[r2SCAN+D3(BJ)] NbW3Se7Te [P3m1]: cell volume (Z = 1) = 257.4 Å³